DFT results

Within r2SCAN meta-GGA, intermetallic Zr5Fe4Ir [P4/mmm] is found to have a σ_abs/V for a small spherical nanoparticle in water at λ = 400–700 nm of 13 μm²/μm³ and a σ_abs/V for a small spherical nanoparticle in water at λ = 700–1350 nm of 5.7 μm²/μm³.
Within r2SCAN meta-GGA, intermetallic Ba2NiIrGa6 [R-3m] is found to have a σ_abs/V for a small spherical nanoparticle in water at λ = 400–700 nm of 14 μm²/μm³ and a σ_abs/V for a small spherical nanoparticle in water at λ = 700–1350 nm of 4.8 μm²/μm³.
calcium copper arsenide (CaCu4As3) [P4/mmm] was studied in r2SCAN meta-GGA, where its σ_abs/V for a small spherical nanoparticle in water at λ = 400–700 nm equals 13 μm²/μm³ and its σ_abs/V for a small spherical nanoparticle in water at λ = 700–1350 nm equals 10 μm²/μm³.
Within r2SCAN meta-GGA, intermetallic TiV2Mo [P4/mmm] is found to have a σ_abs/V for a small spherical nanoparticle in water at λ = 400–700 nm of 11 μm²/μm³ and a σ_abs/V for a small spherical nanoparticle in water at λ = 700–1350 nm of 4.4 μm²/μm³.
intermetallic Sr3Ni4In4 [I-43m] was studied in r2SCAN meta-GGA, where its σ_abs/V for a small spherical nanoparticle in water at λ = 400–700 nm equals 24 μm²/μm³ and its σ_abs/V for a small spherical nanoparticle in water at λ = 700–1350 nm equals 7.7 μm²/μm³.
SrIr2Zn2 [I4/mmm] was studied in r2SCAN meta-GGA, where its σ_abs/V for a small spherical nanoparticle in water at λ = 400–700 nm equals 12 μm²/μm³ and its σ_abs/V for a small spherical nanoparticle in water at λ = 700–1350 nm equals 2.8 μm²/μm³.
intermetallic Mg2Rh3Bi [P-3m1] was studied in r2SCAN meta-GGA, where its σ_abs/V for a small spherical nanoparticle in water at λ = 400–700 nm equals 17 μm²/μm³ and its σ_abs/V for a small spherical nanoparticle in water at λ = 700–1350 nm equals 5.5 μm²/μm³.
LaPd12Bi3 [P4/mmm] was studied in r2SCAN meta-GGA, where its σ_abs/V for a small spherical nanoparticle in water at λ = 400–700 nm equals 14 μm²/μm³ and its σ_abs/V for a small spherical nanoparticle in water at λ = 700–1350 nm equals 4.4 μm²/μm³.